DFT results

* La3Ni2Ga3 intermetallic in #189: r2SCAN lanthanum 5d density of states at the Fermi energy per eV per lanthanum atom 0.76, lanthanum 4f density of states at the Fermi energy per eV per lanthanum atom 0.12, nickel 3d density of states at the Fermi energy per eV per nickel atom 0.44, gallium 4s density of states at the Fermi energy per eV per gallium atom 0.039, gallium 4p density of states at the Fermi energy per eV per gallium atom 0.68